Task: estimate the r²SCAN result for MgCdO2 (Fd-3m).
Answer: hole mass in the heaviest direction 2.18 mₑ, holes' distance to the next band at their edge 0.00 eV, electrons' least distance to the next band, among the states near their edge 3.36 eV and holes' least distance to the next band, among the states near their edge 0.00 eV

Q: What does r2SCAN+rVV10 give for KSb (P21/c)?
A: The hole mass in the heaviest direction is 8.15 mₑ, the holes' distance to the next band at their edge is 0.13 eV, the electrons' least distance to the next band, among the states near their edge is 0.36 eV, the holes' least distance to the next band, among the states near their edge is 0.00 eV and the complexity factor of the electrons is 1.9.

Task: estimate the r2SCAN+rVV10 result for Tl6O2Se (P31m).
Answer: hole mass in the heaviest direction 0.49 mₑ, holes' distance to the next band at their edge 0.66 eV, electrons' least distance to the next band, among the states near their edge 0.32 eV, holes' least distance to the next band, among the states near their edge 0.55 eV and mean electron mass within the layers 0.31 mₑ

Q: What does r²SCAN give for double perovskite Cs2AgAsCl6?
A: The hole mass in the heaviest direction is 0.487 mₑ, the holes' distance to the next band at their edge is 1.07 eV, the greatest mass of either carrier in any direction is 0.49 mₑ and the greater of the two carriers' density-of-states masses is 1.32 mₑ.

Q: What does r²SCAN give for Li4Ca3Si2N6 (C2/m)?
A: The hole mass in the heaviest direction is 4.57 mₑ, the holes' distance to the next band at their edge is 0.90 eV, the electrons' least distance to the next band, among the states near their edge is 1.09 eV, the holes' least distance to the next band, among the states near their edge is 0.21 eV, the distance from the electrons' edge to the other spin's is 0.00 eV and the distance from the holes' edge to the other spin's is 0.00 eV.

Task: estimate the r2SCAN+rVV10 result for InSb2Se4Br (C2/m).
Answer: hole mass in the heaviest direction 1.99 mₑ, holes' distance to the next band at their edge 0.39 eV, electrons' least distance to the next band, among the states near their edge 0.16 eV, holes' least distance to the next band, among the states near their edge 0.08 eV and mean electron mass within the layers 0.26 mₑ

Q: What does r2SCAN+rVV10 give for Tl3AsS3 (R3m)?
A: The hole mass in the heaviest direction is 1.27 mₑ, the holes' distance to the next band at their edge is 0.00 eV, the electrons' least distance to the next band, among the states near their edge is 0.93 eV, the holes' least distance to the next band, among the states near their edge is 0.00 eV and the mean mass of the heavier carrier is 0.71 mₑ.

Task: estimate the r2SCAN+rVV10 result for AgHg2AsBr2 (I-42d).
Answer: hole mass in the heaviest direction 1.30 mₑ, holes' distance to the next band at their edge 0.66 eV, electrons' least distance to the next band, among the states near their edge 2.78 eV, holes' least distance to the next band, among the states near their edge 0.56 eV, distance from the electrons' edge to the other spin's 0.00 eV and distance from the holes' edge to the other spin's 0.00 eV